When HfCo4Zn in F-43m is calculated with SevenNet-l3i5 (machine-learned potential), the Poisson's ratio from the Hill-averaged bulk and shear moduli is 0.350, the polycrystalline longitudinal sound velocity is 5.007 km/s, the aggregate shear-wave velocity V_S is 2.404 km/s and the θ_D from the mean sound velocity is 345.1 K.